According to DFT-r2SCAN, tetragonal InSc₅Ge₂ in I4/mcm, #140 has a magnetization M of 0.00 Bohr magnetons per atom.
According to DFT-r2SCAN, tetragonal CuPt₆Mn in P4/mmm, #123 has a magnetization M of 0.00 Bohr magnetons per atom.
According to r2SCAN+rVV10, monoclinic C₁₂H₉Cl₂CuN₃S in Cc, #9 has a magnetization M of 0.04 Bohr magnetons per atom.
According to DFT (LDA), a (111) thin film of VK₂Br₆ (roughly 12 angstroms thick, using the ordered phase's crystallographic axes) has a magnetization M of 0.11 Bohr magnetons per atom.